formula, symmetry, theory, result
ordered CdTe0.25Se0.5S0.25, I-42m, r²SCAN, refractive index n_⊥ for polarisation normal to c 2.560; refractive index for light polarized along the c axis 2.572
ordered Ga0.5Al0.5PS4, P222, r²SCAN and r²SCAN+rVV10, refractive index n_a (E ∥ a) 1.986; refractive index for light polarized along the b axis 2.074; refractive index for light polarized along the c axis 1.915
Al2BiSb, I-42d, r²SCAN and r²SCAN+rVV10, refractive index n_⊥ for polarisation normal to c 3.465; refractive index for light polarized along the c axis 3.465